DFT (r2SCAN) run on Bi1 Rh1 Te1 in P21/c, #14 finished: mean Bader charge (Bi) = 0.43 e, mean Bader charge (Rh) = -0.37 e, mean Bader charge (Te) = -0.06 e